First-principles data

Compound  Symmetry  Functional  Result
V3RuCo2Si3  Imm2, No. 44  CHGNet 0.3.0 (machine-learned potential)  cell volume V 265.1 Å³; number of atoms in the cell 18
TiVZn4  P4/mmm  HSEsol+SOC  cell volume V 83.23 Å³; number of formula units Z 1
Nb2Al5Ga  C222, No. 21  PBE  cell volume V 255.2 Å³; number of formula units Z 2; volume per atom 15.95 Å³
MoVSeTe3  P3m1  rev-vdW-DF2  cell volume V (Z = 1) 143.6 Å³